Crystal, Space group, Functional, net spin moment [μB per atom]
RhY2, "C2/m, no. 12", DFT-r2SCAN, 0.11